Calculated properties

crystal, space group, case, method, resistivity due to electron-phonon scattering at 300 K [micro-ohm cm], "electron λ_mfp (300 K, r2SCAN, any SOC correction applied) [nm]"
Mg2Al7O, "R-3m, No. 166", spin-orbit: if heavy, "phonons alone in r²SCAN, at 300 K", 7.30, 14.0